Simulation summary

Q: What does r2SCAN meta-GGA give for AgCu2MgO2(SeO4)2 in P1?
A: The cell volume is 213.3 Å³, the number of atoms in the cell is 16 and the volume per atom is 13.33 Å³.